Calculated properties

Task: estimate the r²SCAN result for the (10-11) face of hexagonal Co5 Y1 (space group P6/mmm, no. 191) (outermost layer half a plane of Co, subsurface Co and YCo2).
Answer: surface energy 2.2 J/m2